First-principles data

formula, space group, theory, density of states at the Fermi level [per eV per atom]
AlZnNiTi, #216, r2SCAN meta-GGA, 0.46
AlCa₂Ge₂, #12, r2SCAN meta-GGA, 0.15
SrMgIn, Pnma, r2SCAN meta-GGA, 0.70
ThIr2Ge2, P4/nmm, r2SCAN meta-GGA, 0.55
LiBa2AlSi2, Ibam, r2SCAN meta-GGA, 0.078
CaMg2Sn2, I4/mmm, r2SCAN meta-GGA, 0.29
Al₄PdNiY₂, #38, r2SCAN meta-GGA, 0.38
Ga₃PdY₃Ge₂, #189, r2SCAN meta-GGA, 0.38
Ga₂CuY₂, #127, r2SCAN meta-GGA, 0.62
Ca2AgSn5, I-42m, r2SCAN meta-GGA, 0.45
Y5Ir2Ge, I4/mcm, r2SCAN meta-GGA, 0.90
BaAg9In2, R-3m, r2SCAN meta-GGA, 0.35
Rh₈ScCa₃, #160, r2SCAN meta-GGA, 0.92
SrGe, Pnma, r2SCAN meta-GGA, 0.23
InPd₅Mn₂, #55, r2SCAN meta-GGA, 0.22
Ir₃Sc₃Ge₂B, #189, r2SCAN meta-GGA, 0.30